Calculated properties

r²SCAN+rVV10 gives AcMgSnBr (space group R-3m) a volume of the unit cell (hexagonal axes) of 781.7 Å³ and a number of formula units Z of 6.
GGA-PBE gives MgZn2O3 (space group I-4m2) a volume of the unit cell (Z = 2) of 149.6 Å³ and a volume per atom of 12.47 Å³.
r²SCAN predicts that Zr4AgZn5 (space group P4/mmm) has a volume of the unit cell of 177.9 Å³ and a number of atoms in the cell of 10.
r²SCAN gives Ga2Si2Se7 (space group C2/m) a volume of the unit cell of 565.0 Å³, a number of atoms in the cell of 22 and a volume per atom of 25.68 Å³.
EAM (force field) predicts that TaW5Mo2 (space group I4/mmm) has a volume of the unit cell of 257.2 Å³ and a number of formula units Z of 2.
r²SCAN predicts that Pd5CuGa6 (space group Cmmm) has a volume of the unit cell of 345.2 Å³, a number of atoms in the cell of 24 and a volume per atom of 14.38 Å³.
r²SCAN+rVV10 predicts that Ge7S12F4 (space group P-4) has a volume of the unit cell of 493.8 Å³ and a number of atoms in the cell of 23.
HSE predicts that trirutile-type MgTa2O6 has a volume of the unit cell of 204.9 Å³ and a number of atoms in the cell of 18.
r²SCAN+rVV10 predicts that WMo2S6 (space group P-6m2) has a volume of the unit cell (Z = 1) of 167.8 Å³.
DFT-LDA gives CoCuAs4 (space group P-1) a volume of the unit cell (Z = 1) of 99.36 Å³.
PBE+rVV10L predicts that PbAs2Se2Te2 (space group R-3m) has a volume of the unit cell (hexagonal axes) of 573.0 Å³, a number of atoms in the cell of 21 and a volume per atom of 27.28 Å³.
MACE-MPA-0 (machine-learned potential) gives Zn4Ga2O7 (space group P6_3/mmc) a volume of the unit cell (Z = 2) of 305.1 Å³.
MACE-MPA-0 (machine-learned potential) gives Sr2TiSnO6 (space group P4/m) a volume of the unit cell (10 atoms) of 129.4 Å³ and a volume per atom of 12.94 Å³.
rigid-ion Morse (force field) gives MgZn6O7 (space group R3m) a volume of the unit cell (hexagonal axes) of 492.1 Å³ and a number of atoms in the cell of 42.
PBE+D3(BJ) predicts that demicheleite-(Br) (BiSBr) (space group Pnma) has a volume of the unit cell (Z = 4) of 321.3 Å³.
SCAN+rVV10 gives MgCdSSe (space group Pmc2_1) a volume of the unit cell of 202.6 Å³ and a number of formula units Z of 2.
SCAN+rVV10 gives Rb2TeO4 (space group I-42m) a volume of the unit cell (Z = 2) of 402.6 Å³ and a volume per atom of 28.76 Å³.
r²SCAN+U gives YIG (Y3Fe5O12) a volume of the unit cell of 1904 Å³ and a number of atoms in the cell of 160.
r²SCAN+rVV10 gives Ga2AlAsSe3 (space group Cm) a volume of the unit cell of 337.5 Å³ and a number of atoms in the cell of 14.
r²SCAN predicts that Na2Li2HfO4 (space group C2/m) has a volume of the unit cell of 212.2 Å³ and a number of atoms in the cell of 18.
r²SCAN predicts that Zr2TcIr (space group Fm-3m) has a volume of the unit cell (Z = 4) of 281.8 Å³ and a volume per atom of 17.61 Å³.
PET-MAD-S 1.6 (machine-learned potential) gives BaS2 (space group C2/c) a volume of the unit cell (Z = 4) of 357.6 Å³.
PET-MAD-S 1.6 (machine-learned potential) predicts that SrBaSb (space group I4/mmm) has a volume of the unit cell of 472.9 Å³, a number of formula units Z of 4 and a volume per atom of 39.41 Å³.
r²SCAN predicts that willemite-II Si3N4 (space group I-43d) has a volume of the unit cell of 267.3 Å³ and a number of atoms in the cell of 28.